Calculated properties

Calculations on free carriers (electrons) in wurtzite-derived Mg2PN3 with PBEsol on HSE06 bands yield a conductivity mass at 300 K of 0.41 m_e, a density of states mass of all valleys at 300 K of 0.40 m_e, an effective density of states at 300 K of 0.64 ×10¹⁹ per cm³, a modelled Seebeck coefficient at 1e18 per cm3 at 300 K of -340 μV/K, an electronic permittivity of 3.80 and a static permittivity of 9.3.